Task: estimate the r2SCAN with HSE06 band edges result for Sr on Bi's site in Sr2Bi2O5 [P21/m] (site 2e at 0.62 0.25 0.04) (remark: further charges may be stable).
Answer: no. of unpaired e⁻ (charge +2) 1, no. of unpaired e⁻ (charge +1) 0.00 and no. of unpaired e⁻ (charge -1) 0.00

Experimentally, Nb2O5 (phase not stated) has a formation enthalpy of -2.82 eV/atom (298 K, combustion calorimetry).
Task: estimate the r2SCAN result for orthorhombic niobium pentoxide (Nb2O5) [Pba2].
Answer: E_form -2.86 eV atom⁻¹